First-principles data

Within r2SCAN meta-GGA, BiSbS2I2 (Pmc21) is found to have an ion-clamped dielectric constant of 8.87.
Within r2SCAN+rVV10, SrSiN2 (Fd-3m) is found to have a D_calc of 4.12 g/cm3, an energy above the convex hull of competing phases of 394 meV/atom and a cohesive energy of 5.15 eV atom⁻¹.